Na2Zn(CO3)2 (R-3)
functional: r2SCAN meta-GGA
cell volume (hexagonal axes): 341.9 Å³
number of formula units Z: 3
volume per atom: 10.36 Å³

fluorite-type Al2Cu
functional: DFT (PBE)
cell volume (Z = 4): 193.4 Å³